Calculations on tetragonal TmAgTe₂ with DFT-r2SCAN yield a Kurtz–Perry effective second-harmonic generation coefficient d_KP of 2.75 pm/V, a largest second-harmonic generation d coefficient for all-parallel polarisations of 3.76 pm/V and a Miller δ of 0.004 pm/V.

Calculations on Nb₃SBr₇ (#156) with DFT-r2SCAN yield a Kurtz–Perry effective second-harmonic generation coefficient d_KP of 61.9 pm/V, a largest second-harmonic generation d coefficient for all-parallel polarisations of 152 pm/V and a Miller δ of 0.421 pm/V.

With DFT-r2SCAN, we obtain for La₃CuSnSe₇ (#173) a Kurtz–Perry effective second-harmonic generation coefficient d_KP of 16.6 pm/V, a largest second-harmonic generation d coefficient for all-parallel polarisations of 18.3 pm/V and a Miller δ of 0.046 pm/V.

With DFT-r2SCAN, we obtain for K₂HAsO₄·6H₂O (#9) a Kurtz–Perry effective second-harmonic generation coefficient d_KP of 0.40 pm/V, a largest second-harmonic generation d coefficient for all-parallel polarisations of 0.82 pm/V and a Miller δ of 0.243 pm/V.

Calculations on boron oxyfluoride (#8) with DFT-r2SCAN yield a Kurtz–Perry effective second-harmonic generation coefficient d_KP of 0.79 pm/V, a largest second-harmonic generation d coefficient for all-parallel polarisations of 1.24 pm/V and a Miller δ of 0.591 pm/V.

With DFT-r2SCAN, we obtain for Mg₂CdSe₃ (#9) a Kurtz–Perry effective second-harmonic generation coefficient d_KP of 7.69 pm/V, a largest second-harmonic generation d coefficient for all-parallel polarisations of 10.8 pm/V and a Miller δ of 0.137 pm/V.

With DFT-r2SCAN, we obtain for cristobalite-type boron arsenate a Kurtz–Perry effective second-harmonic generation coefficient d_KP of 2.49 pm/V, a largest second-harmonic generation d coefficient for all-parallel polarisations of 3.40 pm/V and a Miller δ of 0.390 pm/V.

With DFT-r2SCAN, we obtain for FeTiTe (#216) a Kurtz–Perry effective second-harmonic generation coefficient d_KP of 33.5 pm/V, a largest second-harmonic generation d coefficient for all-parallel polarisations of 45.8 pm/V, an optical index n of 4.384 and a Miller δ of 0.006 pm/V.

Calculations on NaNbO3 (R3c) with DFT-r2SCAN yield a Kurtz–Perry effective second-harmonic generation coefficient d_KP of 15.0 pm/V, a largest second-harmonic generation d coefficient for all-parallel polarisations of 19.9 pm/V and a Miller δ of 0.280 pm/V.

Calculations on Cu₂SiS₃ (#36) with DFT-r2SCAN yield a Kurtz–Perry effective second-harmonic generation coefficient d_KP of 5.79 pm/V, a largest second-harmonic generation d coefficient for all-parallel polarisations of 10.2 pm/V and a Miller δ of 0.018 pm/V.